First-principles data

Crystal & Space group & Case & Method & Result \\
\hline
BaCaO2 & Pnma & electrons & r2SCAN + SOC & highest power factor over relaxation time (300 K) 4.0 ×10¹⁰ W/(m K² s); highest power factor over relaxation time (600 K) 12 ×10¹⁰ W/(m K² s); highest power factor over relaxation time (900 K) 25 ×10¹⁰ W/(m K² s) \\
FeMg₃₀MnO₃₂ & Pmmm & at 600 K & r2SCAN+U & lattice thermal conductivity within one 100 nm grain (a) 8.5 W/(m K); lattice thermal conductivity within one 100 nm grain (b) 8.2 W/(m K); lattice thermal conductivity within one 100 nm grain (c) 8.1 W/(m K) \\
Al₂MnV & F-43m & - & hybrid DFT (HSE06) & lowest optical phonon at the zone centre (negative if imaginary) 176.7 cm⁻¹ \\
HgLi₂Se₄Si & C2 & - & DFT (PBEsol) & volume 23.9 Å³/atom \\